Computed values

BaNaAl8 in Cmmm | GGA-PBE | unit cell volume 452.9 Å³ | number of formula units Z 2 | volume per atom 22.65 Å³
Mo2Se3Te in P3m1 | DFT-LDA | unit-cell volume 123.4 Å³ | number of formula units Z 1